According to r2SCAN+D3(BJ), an isolated sheet of Te<sub>2</sub>Se (parallel-stacked bilayer, Te on top of Te) (remark: doubtful: a label or description may not fit the structure that was computed) has a valence band maximum below the vacuum level of 5.86 eV.
According to HSE06, the (101) orthorhombic strontium indium oxide surface (Pnma) (terminated by O (out of InO), with O, In (out of InO) and Sr beneath, from the bulk band edges) has a valence band maximum below the vacuum level of 7.52 eV.
According to r2SCAN+rVV10, the (111) surface of PbSe2 (Pa-3) (ending in half a plane of Pb over Se, from the bulk band edges) has a valence band maximum below the vacuum level of 3.58 eV.
At the r2SCAN level, the (20-1) monoclinic Cu<sub>2</sub>Ga<sub>2</sub>SeS<sub>3</sub> surface (C2) (Cu-terminated, with S beneath, from the bulk band edges) shows a valence band maximum below the vacuum level of 5.17 eV.
According to HSE06, the (310) cubic CaPd<sub>3</sub>Ti<sub>4</sub>O<sub>12</sub> surface (Im-3) (terminated by 2 Pd (out of Pd<sub>2</sub>Ti<sub>2</sub>), with 3 O beneath, from the bulk band edges) has a valence band maximum below the vacuum level of 6.25 eV.
At the r2SCAN level, the (100) cubic dicalcium germanate surface (Fd-3m) shows a valence band maximum below the vacuum level of 6.01 eV.
According to HSE06, the (10-14) surface of Sc2(SO4)3 (R-3c) (ending in ScO2 over O, from the bulk band edges) has a valence band maximum below the vacuum level of 8.49 eV.
At the r2SCAN level, the (001) monoclinic Sr<sub>2</sub>ScNbO<sub>6</sub> surface (P2<sub>1</sub>/c) (Sr<sub>2</sub>O<sub>2</sub>-terminated, with 2 O beneath, from the bulk band edges) shows a valence band maximum below the vacuum level of 4.31 eV.